FeH₂C₈O₈F₁₂ [P1̄, no. 2] by r²SCAN+U+rVV10 → saturation magnetisation μ_0M_s 0.13 T
RbNaPuCl6 [P-31c] by r²SCAN+rVV10 → saturation magnetisation μ_0M_s 0.16 T